Compound, Symmetry, System, lab value, Functional, Result
zircon-type yttrium arsenate, -, -, density 4.85 g/cm³ (chernovite (zircon type)), r2SCAN, density 4.81 g/cm3; decomposition energy (negative if stable) -191 meV atom⁻¹; E_coh 5.68 eV atom⁻¹
MgTe2, Pnnm, -, -, r2SCAN+rVV10 shifted to the HSE06 gap, "calculated excess of the optical onset over the energy gap 0.42 eV; direct optical absorption onset E_onset at 10 μm⁻¹ 2.28 eV; α_direct at λ = 589 nm 3.5 per μm; ideal solar cell efficiency η (thickness L = 0.5 μm, direct absorption) 24.5 %"
weberite-type TaDy3O7, C222_1, -, -, r2SCAN, effective electron mass in the c direction 0.85 mₑ; effective mass of electrons along the crystallographic b axis 2.3 mₑ; a-axis electron effective mass 3.7 mₑ
Rh2NbIn intermetallic, P4/mmm, -, -, r2SCAN, V_zz(In) -4.22 ×10²¹ V/m²; EFG asymmetry parameter η at the In site 0.00; magnitude of e²qQ/h at the In site 78.7 MHz; highest zero-field quadrupole resonance frequency of the In nuclei 13.1 MHz
barium zirconium tin oxide (Ba3ZrSn2O9), P-3m1, calculated at 600 K, -, r2SCAN, κ_L ∥ a (within one 100 nm grain) 3.0 W/m·K; phonon thermal conductivity in the b direction inside one 100 nm grain 3.0 W/m·K; lattice contribution to the thermal conductivity along c within one grain of size 100 nm 3.0 W/m·K
monoclinic hafnia, P2_1/c, vacancy–indium complex (V_O–In_Hf), -, HSE06, E_b for Fermi level in the middle of the gap (energy released on pairing) 1.04 eV; E_b for Fermi level at the conduction band minimum (energy released on pairing) 1.48 eV; E_b for neutral pair from neutral constituents (energy released on pairing) 4.34 eV
Rb2Be2Si2O7, Pnn2, -, -, "an optimally tuned hybrid (PBE-based, with a spin-orbit correction)", "offset of the lowest direct gap above the band gap, calculated with the optimally tuned hybrid 0.00 eV"
ZnCu2GeTeS3, Cm, "(2 0 -1) face, outermost layer Cu2TeS, subsurface Zn, from the bulk band edges", -, HSE06, surface EA 4.53 eV